DFT results

PBE+D3(BJ) predicts that tetragonal ordered NiS0.5Se0.5 [P4mm] has a unit cell volume of 65.86 Å³, a number of atoms in the cell of 4 and a volume per atom of 16.47 Å³.
optB86b-vdW gives orthorhombic CsGdCdSe3 [Cmcm] a conventional cell volume of 752.6 Å³, a number of formula units Z of 4 and a volume per atom of 31.36 Å³.
r2SCAN+rVV10 predicts that monoclinic BaAcAlTe4 [P21/m] has a unit-cell volume (14 atoms) of 511.1 Å³.
r2SCAN+rVV10 predicts that rhombohedral NaGeS2 [R-3m] has a volume of the unit cell (hexagonal axes, Z = 3) of 228.5 Å³.